compound	symmetry	theory	result
Mg2H2O3	P-3m1	CHGNet 0.3.0+D3(BJ) (machine-learned potential)	unit-cell volume (Z = 1) 58.12 Å³
Mn2Fe2NiPd2	I4mm	GGA-PBEsol	unit-cell volume (14 atoms) 169.8 Å³; volume per atom 12.13 Å³
TlSbS2 (thallium antimony sulfide)	R-3m, #166	PET-OMat-S (machine-learned potential)	unit-cell volume (hexagonal axes, 12 atoms) 316.1 Å³
ordered Sn0.5Si0.5O2	Cc, #9	r²SCAN	unit-cell volume 391.1 Å³; number of atoms in the cell 24; volume per atom 16.30 Å³
pyrite-type platinum dibismuthide	Pa-3, #205	r²SCAN+rVV10	unit-cell volume (12 atoms) 305.3 Å³; volume per atom 25.44 Å³
Ti3IrGa2	P4/mmm	r²SCAN	unit-cell volume (Z = 1) 92.34 Å³
CoMnNbSc	P4mm, #99	LDA	unit-cell volume 55.56 Å³; number of atoms in the cell 4
Al8CoY2	P4/mmm, #123	CHGNet 0.3.0 (machine-learned potential)	unit-cell volume (Z = 1) 199.3 Å³
Ga2Al4AsBi5	P3m1, #156	GAM	unit-cell volume 403.5 Å³; number of formula units Z 1
Sr5N2S2	C2/m, #12	HSE	unit-cell volume 451.2 Å³; number of formula units Z 2
Cu4CdO5	I4/mmm, #139	SevenNet-0 (machine-learned potential)	unit-cell volume (20 atoms) 210.9 Å³
TiZrSrBaO6	F-43m, #216	AM05	unit-cell volume 530.1 Å³; number of formula units Z 4; volume per atom 13.25 Å³